## Sr4As2O [I4/mmm]
r2SCAN+rVV10 results
net magnetization: 0.00 μB per atom